Simulation summary

rock-salt TiC (Fm-3m) | rVV10 | unit cell volume (Z = 4) 82.80 Å³
orthorhombic Sr2NiAlO5 (Ima2) | PBE+U | unit cell volume (Z = 4) 482.4 Å³
trigonal Cu2SbBr (P3m1) | PET-OMat-S (machine-learned potential) | unit cell volume 92.15 Å³ | number of formula units Z 1
Pd3CuSn2 (Immm) | PET-OMAD-S (machine-learned potential) | unit cell volume 199.1 Å³ | number of atoms in the cell 12
orthorhombic Y2Zr3Pt3 (Cmcm) | r2SCAN | unit cell volume (32 atoms) 680.6 Å³
BaPbO3 (Imma) | PBEsol | unit cell volume 321.1 Å³ | number of atoms in the cell 20
tetragonal MgFe2O4 (I41/amd) | PBEsol | unit cell volume 295.8 Å³ | number of atoms in the cell 28 | volume per atom 10.56 Å³
alpha-YAl3 | r2SCAN | unit cell volume 157.0 Å³ | number of atoms in the cell 8
triclinic CsSnSe3 (P-1) | PET-MAD-S 1.6+D3(BJ) (machine-learned potential) | unit cell volume (10 atoms) 345.4 Å³
KGeSb (P63mc) | PBEsol | unit cell volume (6 atoms) 186.7 Å³
Li2CeCoH8 (P-3m1) | r2SCAN | unit cell volume (Z = 1) 100.6 Å³ | volume per atom 8.380 Å³
monoclinic Ag2BiAsS4 (C2/m) | PET-OMat-S+D3(BJ) (machine-learned potential) | unit cell volume 318.6 Å³ | number of formula units Z 2
monoclinic MgZnMo2O8 (P2) | PBEsol | unit cell volume (12 atoms) 130.2 Å³
monoclinic LaYTl2TeS3 (Pm) | r2SCAN | unit cell volume (Z = 1) 243.7 Å³
tetragonal Mn3Ni12Ge (P4/mmm) | r2SCAN | unit cell volume 178.6 Å³ | number of atoms in the cell 16
tetragonal ordered Hf0.5Ti0.5O2 (P4/nbm) | r2SCAN | unit cell volume (12 atoms) 123.9 Å³
hexagonal Zr5Te3 (P63/mcm) | r2SCAN | unit cell volume 360.6 Å³ | number of atoms in the cell 16
hexagonal Li2HfN2 (P63mc) | r2SCAN | unit cell volume (10 atoms) 100.7 Å³
trigonal SrGeTeSe6 (P312) | SevenNet-0 (machine-learned potential) | unit cell volume (9 atoms) 268.1 Å³
cubic ZrW2O8 (P213) | r²SCAN0 | unit cell volume (44 atoms) 768.2 Å³
tetragonal Ta7Pt (I4/mmm) | MACE-MPA-0 (machine-learned potential) | unit cell volume 284.7 Å³ | number of atoms in the cell 16
tetragonal Cs2AgInBr2Cl4 (I4/mmm) | RPBE | unit cell volume (Z = 2) 676.6 Å³
trigonal Ra5Nb4O15 (P-3m1) | r2SCAN | unit cell volume 362.9 Å³ | number of formula units Z 1
orthorhombic Ti2Mo3Si3 (Ibam) | MACE-MPA-0 (machine-learned potential) | unit cell volume 466.6 Å³ | number of formula units Z 4
rhombohedral Sc2SiS (R-3m) | SCAN+rVV10 | unit cell volume (hexagonal axes, Z = 3) 228.1 Å³
NbSiC2 (P3m1) | PBE | unit cell volume (8 atoms) 99.28 Å³
Hf3ZrNi4Ga2Bi2 (C2) | r2SCAN | unit cell volume 439.1 Å³ | number of formula units Z 2 | volume per atom 18.30 Å³
hexagonal TlSb2 (P6/mmm) | PBEsol | unit cell volume (3 atoms) 82.98 Å³
tetragonal ScPt3Ge (P4mm) | HSE12s | unit cell volume (Z = 1) 89.94 Å³ | volume per atom 17.99 Å³
monoclinic Hf4Mo (C2/m) | PET-OMAD-S (machine-learned potential) | unit cell volume (10 atoms) 200.9 Å³
tetragonal MnFeCoSi (I-4) | PBE | unit cell volume (32 atoms) 381.8 Å³
rhombohedral In3B4P4As3 (R3m) | PET-MAD-S 1.6 (machine-learned potential) | unit cell volume (hexagonal axes, 42 atoms) 740.7 Å³